At the r2SCAN+U level, V2SiO5 (Fddd, orthorhombic) shows a −ΔE_rxn with H2O(s) of 0.14 eV per molecule.